| Crystal | Symmetry | Case | Functional | Result |
|---|---|---|---|---|
| Li6MgI8 | Fm-3m | - | HSE06 | calculated direct band gap 4.49 eV |
| Sn3AsP2 | I4/mmm | 119Sn Mössbauer spectrum | r2SCAN | mean isomer shift δ with respect to CaSnO3 or SnO2 2.47 mm/s |
| K2HfH6 | P-62m | - | MS2 | V/N 12.4 Å^3/atom |
| LaCu4P3 | P4/mmm | - | r2SCAN | imaginary part of the dielectric constant due to interband transitions at 0.5 eV 40; imaginary part of the dielectric constant due to interband transitions at 0.75 eV 38; imaginary part of the dielectric constant due to interband transitions at 1 eV 23; imaginary part of the dielectric constant due to interband transitions at 1.25 eV 20; imaginary part of the dielectric constant due to interband transitions at 1.5 eV 13; imaginary part of the dielectric constant due to interband transitions at 2 eV 7.6 |